Calculated properties

the lutetium palladium telluride Lu7Pd2Te2 (Imm2, no. 44) was studied in DFT-r2SCAN, where its electrons per atom (filled shells, Te 5s) equals 1.6, its band centre from the Fermi level (filled shells, Te 5s) equals -12.64 eV, its electrons per atom (filled shells, Te 5p) equals 4.4 and its band centre from the Fermi level (filled shells, Te 5p) equals -4.35 eV.
Within DFT-r2SCAN, the (2 1 1) surface plane of Ti-W-Re compound TiWRe2 (Fm-3m, no. 225) is found to have a work function of 4.16 eV.
P-type conduction in sodium gold oxide Na3AuO2 (P42/mnm, no. 136) was studied in r²SCAN with spin–orbit coupling (remark: The holes are so heavy that they may hop rather than move in bands, which the calculation assumes), where its Seebeck coefficient at 900 K (doping 1e+18 per cm³) equals 819 μV/K, its Seebeck coefficient at 900 K (doping 1e+19 per cm³) equals 620 μV/K, its Seebeck coefficient at 900 K (doping 1e+20 per cm³) equals 422 μV/K and its Seebeck coefficient at 900 K (doping 1e+21 per cm³) equals 224 μV/K.
Zr2PtSi2 (Immm) was studied in DFT-r2SCAN, where its states at Fermi level with spin-orbit coupling equals 0.48 per eV per atom and its cohesive energy with spin-orbit coupling equals 6.22 eV/atom.
Pd12In3Ge (P4/mmm) was studied in DFT-r2SCAN, where its mean interband ε2 from 800 to 2500 nm equals 34.
the potassium mercury fluoride KHg2F6 (C2/m, no. 12) was studied in r²SCAN+rVV10, where its reflectance (450 nm) equals 7 %, its reflectance (550 nm) equals 13 %, its reflectance (633 nm) equals 21 % and its reflectance (650 nm) equals 24 %.
Al2B3N5 (R3m, no. 160) (at 10 GPa) was studied in DFT-PBEsol, where its lowest optical phonon at the zone centre (negative if imaginary) equals 128.1 cm⁻¹, its mean lattice thermal conductivity at 300 K equals 112.6 W/(m K), its lattice thermal conductivity across the c axis at 300 K equals 143.0 W/(m K) and its mean lattice thermal conductivity at 300 K with a single isotope of each element equals 118.8 W/(m K).
Within DFT-r2SCAN, PbRuF6 (P-1) is found to have an energy above hull of 14 meV/atom, a cohesive energy of 4.02 eV/atom, a density of 5.66 g/cm³ and a formation energy with spin-orbit coupling of -2.171 eV/atom.
C14H26Cu2N4O10 (P-1, no. 2) was studied in r²SCAN+rVV10, where its gap slope with pressure equals -224 meV/GPa, its calculated gap slope with log volume equals 4.03 eV, its calculated least direct gap slope with log volume equals 4.01 eV and its hydrostatic bulk modulus equals 18.0 GPa.
the Hf-Ir-In compound Hf6IrIn2 (P-62m, no. 189) was studied in DFT-r2SCAN, where its absorption of a small sphere in water (400 to 700 nm) equals 15 μm²/μm³ and its absorption of a small sphere in water (700 to 1350 nm) equals 5.9 μm²/μm³.
Within DFT-r2SCAN, the Sc-Mn-Fe compound ScMn7Fe5 (Cm, no. 8) is found to have a volume of 13.8 Å³ per atom.
amorphous FeSiB alloy (atomic ratio Fe:Si:B = 78:13:9) was studied in DFT-r2SCAN (remark: a learned potential made the glass), where its density equals 7.07 g/cm³.
The (102) surface of BaSrPH (P21/c) was studied in r²SCAN+rVV10, where its surface energy equals 0.58 J/m².
an a-Zr0.8Si0.2O1.71N0.19/4H-SiC gate stack was studied in r²SCAN with hybrid band edges (remark: a learned potential made the glass; this method failed a lab check: barrier for electrons), where its electron barrier equals 0.387 eV.
Within r²SCAN+U, NiPdO3 (Imm2) is found to have a log moment slope with log volume of 0.03 and a hydrostatic bulk modulus of 156 GPa.
the Mg-Hf-Co compound MgHf2Co3 (P4/mmm, no. 123) was studied in DFT-r2SCAN (remark: metallic, and in good metals electrons carry most of the heat), where its bulk over shear modulus equals 1.58, its longitudinal sound speed equals 4.54 km/s, its transverse sound speed equals 2.66 km/s, its mean sound speed equals 2.95 km/s, its Debye temperature equals 353 K and its minimum lattice thermal conductivity equals 0.89 W/(m K).